* Na4ZnU3N8 in R-3m: r2SCAN average Bader volume of Na 8.8 Å3, average Bader volume of Zn 12.0 Å3, average Bader volume of U 15.5 Å3, average Bader volume of N 16.4 Å3
* tetragonal LaCo$_{4}$Ge$_{6}$ in #121: r2SCAN average Bader volume of La 19.4 Å3, average Bader volume of Co 12.4 Å3, average Bader volume of Ge 17.1 Å3
* trigonal TlSc(SO$_{4}$)$_{2}$ in #164: r2SCAN average Bader volume of Tl 30.5 Å3, average Bader volume of Sc 8.3 Å3, average Bader volume of S 3.5 Å3, average Bader volume of O 16.6 Å3
* wolframite-type MnReO4 in P2/c: r²SCAN+U average Bader volume of Mn 9.5 Å3, average Bader volume of Re 9.8 Å3, average Bader volume of O 12.3 Å3
* triclinic C$_{13}$H$_{10}$BrNO$_{2}$ in #2: r²SCAN+rVV10 average Bader volume of C 10.0 Å3, average Bader volume of H 5.6 Å3, average Bader volume of O 15.7 Å3, average Bader volume of N 15.0 Å3, average Bader volume of Br 38.1 Å3
* monoclinic Sc$_{2}$IrGe in #11: r2SCAN average Bader volume of Sc 11.0 Å3, average Bader volume of Ir 27.9 Å3, average Bader volume of Ge 23.8 Å3
* C10H13N5O4 in P21: r²SCAN+rVV10 average Bader volume of C 7.8 Å3, average Bader volume of H 5.3 Å3, average Bader volume of O 17.6 Å3, average Bader volume of N 12.4 Å3
* Rb2Nb3Br9 in C2/m: r²SCAN+rVV10 average Bader volume of Rb 28.6 Å3, average Bader volume of Nb 14.8 Å3, average Bader volume of Br 34.8 Å3
* monoclinic Hg(AsF$_{6}$)F in #14: r²SCAN+rVV10 average Bader volume of Hg 18.0 Å3, average Bader volume of As 5.0 Å3, average Bader volume of F 13.9 Å3
* monoclinic AuGaS$_{2}$ in #9: r2SCAN average Bader volume of Au 24.3 Å3, average Bader volume of Ga 12.3 Å3, average Bader volume of S 25.6 Å3
* tetragonal NpOs$_{2}$Si$_{2}$ in #139: r2SCAN average Bader volume of Np 19.5 Å3, average Bader volume of Os 20.6 Å3, average Bader volume of Si 11.9 Å3
* orthorhombic K$_{2}$ZnS$_{2}$ in #72: r²SCAN+rVV10 average Bader volume of K 21.8 Å3, average Bader volume of Zn 12.4 Å3, average Bader volume of S 36.0 Å3
* Sc3Ir2Ga3 in P-62m: r2SCAN average Bader volume of Sc 10.5 Å3, average Bader volume of Ir 24.7 Å3, average Bader volume of Ga 20.6 Å3
* tetragonal Ni$_{6}$GaTe$_{2}$ in #107: r2SCAN average Bader volume of Ni 11.6 Å3, average Bader volume of Ga 11.4 Å3, average Bader volume of Te 24.1 Å3
* orthorhombic Li$_{2}$ZnGeO$_{4}$ in #31: r2SCAN average Bader volume of Li 3.0 Å3, average Bader volume of Zn 10.7 Å3, average Bader volume of Ge 7.8 Å3, average Bader volume of O 15.3 Å3
* Ag15In4Ga in P4/mmm: r2SCAN average Bader volume of Ag 18.2 Å3, average Bader volume of In 18.4 Å3, average Bader volume of Ga 15.8 Å3
* orthorhombic Hf$_{2}$CuGe$_{4}$ in #63: r2SCAN average Bader volume of Hf 14.1 Å3, average Bader volume of Cu 12.6 Å3, average Bader volume of Ge 19.2 Å3
* tetragonal FeNi$_{2}$Pt$_{6}$ in #136: r2SCAN average Bader volume of Fe 9.2 Å3, average Bader volume of Ni 10.0 Å3, average Bader volume of Pt 16.2 Å3
* orthorhombic K$_{2}$CdAu$_{4}$S$_{4}$ in #72: r2SCAN average Bader volume of K 21.6 Å3, average Bader volume of Cd 17.6 Å3, average Bader volume of Au 27.5 Å3, average Bader volume of S 26.1 Å3
* trigonal Sr$_{3}$OS$_{2}$ in #164: r2SCAN average Bader volume of Sr 18.4 Å3, average Bader volume of O 20.6 Å3, average Bader volume of S 33.3 Å3
* orthorhombic Eu$_{2}$SiN$_{3}$ in #64: r2SCAN average Bader volume of Eu 16.8 Å3, average Bader volume of Si 3.2 Å3, average Bader volume of N 15.6 Å3
* MgV2O6 in C2/m: r2SCAN average Bader volume of Mg 5.0 Å3, average Bader volume of V 7.2 Å3, average Bader volume of O 15.8 Å3
* Cr3GeN in Cmcm: r2SCAN average Bader volume of Cr 10.8 Å3, average Bader volume of Ge 19.0 Å3, average Bader volume of N 10.0 Å3
* orthorhombic YAg$_{2}$Sb$_{2}$ in #63: r2SCAN average Bader volume of Y 16.6 Å3, average Bader volume of Ag 19.1 Å3, average Bader volume of Sb 30.4 Å3
* tetragonal Sr$_{2}$AgIn$_{12}$ in #125: r2SCAN average Bader volume of Sr 22.3 Å3, average Bader volume of Ag 22.3 Å3, average Bader volume of In 29.0 Å3
* tetragonal BaCaHg$_{2}$F$_{8}$ in #119: r2SCAN average Bader volume of Ba 22.6 Å3, average Bader volume of Ca 11.8 Å3, average Bader volume of Hg 17.9 Å3, average Bader volume of F 14.0 Å3
* tetragonal CaCoN in #123: r2SCAN average Bader volume of Ca 12.8 Å3, average Bader volume of Co 18.4 Å3, average Bader volume of N 13.9 Å3
* tetragonal La$_{2}$Au$_{4}$InGa$_{3}$ in #115: r2SCAN average Bader volume of La 22.8 Å3, average Bader volume of Au 25.6 Å3, average Bader volume of In 19.9 Å3, average Bader volume of Ga 16.2 Å3
* calcite-type AlBO$_{3}$: r2SCAN average Bader volume of Al 3.3 Å3, average Bader volume of B 1.4 Å3, average Bader volume of O 11.7 Å3
* Ba2Au3Sn4Sb in P-4m2: r2SCAN average Bader volume of Ba 28.0 Å3, average Bader volume of Au 29.1 Å3, average Bader volume of Sn 25.7 Å3, average Bader volume of Sb 30.8 Å3
* tetragonal Ag$_{3}$SiTe$_{4}$ in #121: r²SCAN+rVV10 average Bader volume of Ag 24.7 Å3, average Bader volume of Si 16.9 Å3, average Bader volume of Te 37.2 Å3
* Pt2CoAl in I4/mmm: r2SCAN average Bader volume of Pt 19.8 Å3, average Bader volume of Co 10.6 Å3, average Bader volume of Al 5.0 Å3